DFT results

Task: estimate the r2SCAN result for tetragonal intermetallic Y2MgCu3Ga4 (P-4m2).
Answer: nearest neighbours (Cu–Ga) 2.36 Å, nearest neighbours (Mg–Ga) 2.61 Å and nearest neighbours (Y–Cu) 3.09 Å

Task: estimate the r2SCAN result for Ti6ZnSn (P-6m2).
Answer: permittivity at 633 nm (ε1) -1.3 and permittivity at 633 nm (ε2) 24

Q: What does r²SCAN+rVV10 give for triclinic C16H16FN3O4 (P-1)?
A: The energy above hull is 256 meV/atom, the cohesive energy is 4.95 eV/atom and the density is 1.55 g/cm³.

Q: What does PBEsol give for tetragonal strontium copper oxide SrCu2O2 (I4_1/amd) (+0.8% [110] uniaxial strain) (remark: without LO-TO splitting)?
A: The highest zone-center phonon frequency is 609 cm-1.

Task: estimate the BLYP result for tetragonal iron boride Fe3B (I-42m) ((001) in-plane biaxial strain of +3%).
Answer: computed band gap 0.00 eV

Task: estimate the r²SCAN+rVV10 result for monoclinic intermetallic Ba6NiPt2 (C2/m).
Answer: resistivity times mean free path along worst axis 43.3 ×10⁻¹⁶ Ω m²

Q: What does r²SCAN+rVV10 give for Pb7Bi4Se13 (C2/m)?
A: The density is 7.87 g/cm³, the energy above competing phases is 6 meV/atom and the cohesive energy is 3.36 eV/atom.
Measurements on Pb7Bi4Se13 (C2/m) find a density of 7.96 g/cm³ (monoclinic, single crystal, 298 K, calculated from X-ray cell, X-ray diffraction).

Task: estimate the r2SCAN result for monoclinic Gd3ONSe2 (C2/m) (300 K).
Answer: lattice thermal conductivity 4.0 W/(m K), isotopically pure lattice thermal conductivity 4.1 W/(m K), lattice thermal conductivity in 100 nm grains 2.8 W/(m K), lattice thermal diffusivity 2.3 mm²/s, isochoric heat capacity 1.72 MJ/(m³ K) and heat capacity weighted anharmonic linewidth percent of frequency 1.2

Task: estimate the r2SCAN result for trigonal intermetallic Mo3OsBe8 (P3m1).
Answer: mean Bader charge (Mo) -0.42 e and mean Bader charge (Os) -3.44 e

Q: What does r2SCAN give for the neutral V_{Ba} defect in tetragonal barium lanthanum manganese sulfide BaLa2MnS5 (I4/mcm) (in the barium-rich limit)?
A: The unrelaxed formation energy is 7.48 eV and the change of net moment is 0.0 μB.

Q: What does rev-vdW-DF2 give for tetragonal Hf4Si2AsPTe4 (I-42m) (remark: doubtful: it includes the strain energy of another functional's geometry)?
A: The energy of mixing from Hf2SiAsTe2 and Hf2SiPTe2 in the P-4m2 structure is 1.393 meV/atom.

Task: estimate the PBEsol result for rhombohedral ordered Sn0.1Si0.4Ge0.5 (R3m).
Answer: density of states within about 0.2 eV of the Fermi level 0.079 states/eV per atom

Q: What does PBEsol give for rhombohedral yttrium scandium indium nitride YSc2In2N5 (R3m) (+1% [0001] uniaxial strain)?
A: The computed smallest direct gap is 1.023 eV.

Task: estimate the r²SCANh result for trigonal platinum selenide PtSe2 (P-3m1).
Answer: formation energy -0.49 eV/atom

Q: What does r2SCAN give for triclinic Mg4Y2C3Se (P-1)?
A: The density is 3.43 g/cm³, the energy above competing phases is 65 meV/atom, the cohesive energy is 4.55 eV/atom and the states at Fermi level is 0.26 per eV per atom.

Task: estimate the r2SCAN result for monoclinic intermetallic Sc3Pt3Al8 (C2/m).
Answer: interband ε2 (0.5 eV) 61, interband ε2 (0.75 eV) 45, interband ε2 (1 eV) 39, interband ε2 (1.25 eV) 32, interband ε2 (1.5 eV) 26 and interband ε2 (2 eV) 20